DFT results

| crystal | space group | method | remark | result | experimental value |
|---|---|---|---|---|---|
| BaIrSn | C2/m | r2SCAN meta-GGA | - | states at the Fermi level 0.41 per eV per atom | - |
| Ac₂HfN₂O₂ | I4/mmm | HSE06 hybrid DFT | - | calculated smallest direct gap 2.260 eV; median energy of the optical transitions 8.258 eV | - |
| GaAs(110) with a ZnSnP₂(110) overlayer | - | r2SCAN+rVV10 with dielectric-dependent hybrid r2SCAN band edges | not checked against measurements | valence offset (film less substrate) -0.30 eV; conduction offset (film less substrate) 0.13 eV | the interface of GaAs with ZnSnP2: valence band offset = 0.13 eV (in size, staggered gaps), conduction band offset = 0.03 eV (in size, staggered gaps) |
| SmRu₄B₄ | I4₁/acd | r2SCAN meta-GGA | - | quadrupole coupling size (B) 0.393 MHz; highest NQR line (B) 0.215 MHz | - |